Formula & Space group & Functional & Magnetic anisotropy constant [MJ/m³] & Magnetic anisotropy energy [meV per magnetic atom] \\
\hline
CrS6F2 & C2/m & r²SCAN + spin-orbit coupling & 0.41 & 0.42 \\